tetragonal LaPaPd2Si6 in P4mm, tetragonal / r²SCAN / crystal density: 7.01 g/cm^3 / decomposition energy ΔE<sub>d</sub> (compound minus competing phases): 69 meV atom⁻¹ / crystal binding energy relative to isolated atoms: 5.24 eV/atom / density of states at the Fermi level: 0.35 per eV per atom
ZnCN<sub>2</sub> in No. 166 / r2SCAN+rVV10 / crystal density: 4.18 g/cm^3 / decomposition energy ΔE<sub>d</sub> (compound minus competing phases): 29 meV atom⁻¹ / crystal binding energy relative to isolated atoms: 4.88 eV/atom
LaAuO in No. 198 / r2SCAN+rVV10 / crystal density: 8.92 g/cm^3 / crystal binding energy relative to isolated atoms: 5.78 eV/atom
KCdSb in No. 62 / r2SCAN+rVV10 / crystal density: 5.09 g/cm^3 / decomposition energy ΔE<sub>d</sub> (compound minus competing phases): -82 meV atom⁻¹ / crystal binding energy relative to isolated atoms: 2.20 eV/atom
MnCrO<sub>4</sub> in No. 2 / r2SCAN+U / crystal density: 5.04 g/cm^3 / decomposition energy ΔE<sub>d</sub> (compound minus competing phases): 17 meV atom⁻¹ / density of states at the Fermi level: 0.05 per eV per atom
Cu3AsS4 in Pmn21 / r²SCAN / crystal density: 4.52 g/cm^3 / decomposition energy ΔE<sub>d</sub> (compound minus competing phases): 24 meV atom⁻¹ / crystal binding energy relative to isolated atoms: 3.58 eV/atom; vs experiment: density = 4.51 g/cm³ (enargite, natural mineral, 1.2% Fe, 0.6% Zn)
LiEuOSe in No. 129 / r²SCAN / crystal density: 5.94 g/cm^3 / decomposition energy ΔE<sub>d</sub> (compound minus competing phases): 16 meV atom⁻¹ / crystal binding energy relative to isolated atoms: 4.54 eV/atom / density of states at the Fermi level: 0.48 per eV per atom
RaHf<sub>4</sub>S<sub>8</sub> in No. 160 / r²SCAN / crystal density: 5.54 g/cm^3 / decomposition energy ΔE<sub>d</sub> (compound minus competing phases): -8 meV atom⁻¹ / crystal binding energy relative to isolated atoms: 5.80 eV/atom / density of states at the Fermi level: 0.34 per eV per atom
Sr<sub>3</sub>In<sub>2</sub>Si<sub>3</sub>O<sub>12</sub> in No. 230 / r²SCAN / crystal density: 5.06 g/cm^3 / decomposition energy ΔE<sub>d</sub> (compound minus competing phases): 18 meV atom⁻¹ / crystal binding energy relative to isolated atoms: 5.81 eV/atom
InBi in No. 129 / GGA-PBE / crystal density: 8.60 g/cm^3 / decomposition energy ΔE<sub>d</sub> (compound minus competing phases): -4 meV atom⁻¹ / crystal binding energy relative to isolated atoms: 2.42 eV/atom / density of states at the Fermi level: 0.255 per eV per atom
LiZrCu<sub>4</sub> in No. 216 / r²SCAN / crystal density: 7.08 g/cm^3 / decomposition energy ΔE<sub>d</sub> (compound minus competing phases): 36 meV atom⁻¹ / crystal binding energy relative to isolated atoms: 3.91 eV/atom / density of states at the Fermi level: 0.60 per eV per atom
Te<sub>2</sub>S<sub>7</sub> in No. 5 / r2SCAN+rVV10 / crystal density: 3.33 g/cm^3 / crystal binding energy relative to isolated atoms: 2.91 eV/atom
C in No. 227, under uniaxial strain of +0.8% in the [001] direction / GGA-PBEsol / crystal density: 3.541 g/cm^3 / mean nearest-neighbour (NN) spacing: 1.541 Å / shortest C–X distance (X in the first shell): 1.541 Å / maximum first-shell bond length around carbon: 1.541 Å / mean transverse strain ε<sub>trans</sub>: -0.090 %; vs experiment: unstrained C (diamond (bort), Fd-3m): density = 3.5 g/cm³
KGeSiH in No. 156 / r²SCAN / crystal density: 2.81 g/cm^3 / crystal binding energy relative to isolated atoms: 3.08 eV/atom
RbCu2S2 in I4/mmm / r²SCAN / crystal density: 4.53 g/cm^3 / decomposition energy ΔE<sub>d</sub> (compound minus competing phases): -17 meV atom⁻¹ / density of states at the Fermi level: 0.60 per eV per atom
TaIrSb in Pnma / GGA-PBE / crystal density: 15.40 g/cm^3 / decomposition energy ΔE<sub>d</sub> (compound minus competing phases): 455 meV atom⁻¹ / crystal binding energy relative to isolated atoms: 6.05 eV/atom / density of states at the Fermi level: 0.82 per eV per atom
SnS in No. 198 / GGA-PBE / crystal density: 4.51 g/cm^3 / decomposition energy ΔE<sub>d</sub> (compound minus competing phases): 34 meV atom⁻¹ / crystal binding energy relative to isolated atoms: 3.54 eV/atom; vs experiment: SnS (Pnma): cohesive energy = 682 kJ/mol (heats of formation); SnS (orthorhombic, Pnma): density = 5.08 g/cm³
SrN in No. 12 / r²SCAN / crystal density: 3.95 g/cm^3 / decomposition energy ΔE<sub>d</sub> (compound minus competing phases): -29 meV atom⁻¹ / crystal binding energy relative to isolated atoms: 3.97 eV/atom
Cu7Rh2O8 in C2/m / r²SCAN / crystal density: 6.06 g/cm^3 / decomposition energy ΔE<sub>d</sub> (compound minus competing phases): 51 meV atom⁻¹ / crystal binding energy relative to isolated atoms: 4.26 eV/atom / density of states at the Fermi level: 0.49 per eV per atom
cinnabar-type HgSe in No. 152 / r2SCAN+rVV10 / crystal density: 8.89 g/cm^3 / decomposition energy ΔE<sub>d</sub> (compound minus competing phases): -157 meV atom⁻¹ / crystal binding energy relative to isolated atoms: 1.98 eV/atom; vs experiment: HgSe (F-43m): cohesive energy = 80 kcal/mol; HgSe (zincblende, F-43m): density = 8.24 g/cm³ (calculated from unit cell)
RbHg<sub>3</sub> in No. 194 / r²SCAN / crystal density: 8.61 g/cm^3 / decomposition energy ΔE<sub>d</sub> (compound minus competing phases): 18 meV atom⁻¹ / crystal binding energy relative to isolated atoms: 0.77 eV/atom / density of states at the Fermi level: 0.51 per eV per atom
body-centered cubic Na / GGA-PBEsol / crystal density: 1.048 g/cm^3; vs experiment: density = 0.97 g/cm³ (bcc)
Tl<sub>4</sub>SnTe<sub>3</sub> in No. 166 / r2SCAN+rVV10 / crystal density: 8.10 g/cm^3 / decomposition energy ΔE<sub>d</sub> (compound minus competing phases): 28 meV atom⁻¹ / crystal binding energy relative to isolated atoms: 2.85 eV/atom; vs experiment: Tl4SnTe3 (tetragonal, I4/mcm): density = 8.53 g/cm³ (directly measured)
Mg<sub>2</sub>Ru<sub>2</sub>Sn in No. 139 / r²SCAN / crystal density: 7.39 g/cm^3 / crystal binding energy relative to isolated atoms: 3.94 eV/atom / density of states at the Fermi level: 0.924 per eV per atom
Na<sub>2</sub>Mn<sub>2</sub>O(AsO<sub>4</sub>)<sub>2</sub> in No. 8 / r2SCAN+U / crystal density: 3.33 g/cm^3 / decomposition energy ΔE<sub>d</sub> (compound minus competing phases): 98 meV atom⁻¹
Cr<sub>3</sub>S<sub>4</sub> in No. 141 / r²SCAN / crystal density: 3.71 g/cm^3 / decomposition energy ΔE<sub>d</sub> (compound minus competing phases): 20 meV atom⁻¹ / crystal binding energy relative to isolated atoms: 4.18 eV/atom / density of states at the Fermi level: 0.33 per eV per atom; vs experiment: Cr3S4 (C2/m): density = 4.16 g/cm³
Os<sub>2</sub>TlP<sub>2</sub> in No. 139 / r2SCAN+rVV10 / crystal density: 10.58 g/cm^3 / decomposition energy ΔE<sub>d</sub> (compound minus competing phases): 285 meV atom⁻¹ / crystal binding energy relative to isolated atoms: 5.41 eV/atom / density of states at the Fermi level: 0.50 per eV per atom
Hf(CN2)2 in Pn-3m / GGA-PBE / crystal density: 2.05 g/cm^3 / decomposition energy ΔE<sub>d</sub> (compound minus competing phases): 118 meV atom⁻¹ / crystal binding energy relative to isolated atoms: 6.59 eV/atom
skutterudite RhAs<sub>3</sub> / GGA-PBE / crystal density: 6.93 g/cm^3 / decomposition energy ΔE<sub>d</sub> (compound minus competing phases): -59 meV atom⁻¹ / crystal binding energy relative to isolated atoms: 4.09 eV/atom / density of states at the Fermi level: 0.01 per eV per atom; vs experiment: density = 7.21 g/cm³ (skutterudite, 298 K, X-ray density)
MgWP<sub>2</sub> in No. 187 / r2SCAN+rVV10 / crystal density: 6.87 g/cm^3 / crystal binding energy relative to isolated atoms: 4.79 eV/atom / density of states at the Fermi level: 0.089 per eV per atom
Mn<sub>2</sub>SiO<sub>4</sub> in No. 122 / r²SCAN / crystal density: 3.92 g/cm^3 / decomposition energy ΔE<sub>d</sub> (compound minus competing phases): -15 meV atom⁻¹ / crystal binding energy relative to isolated atoms: 5.63 eV/atom; vs experiment: Mn2SiO4 (tephroite, Pnma): density = 4.2 g/cm³
KMo<sub>2</sub>F<sub>7</sub> in No. 139 / r2SCAN+U / crystal density: 4.48 g/cm^3 / decomposition energy ΔE<sub>d</sub> (compound minus competing phases): 94 meV atom⁻¹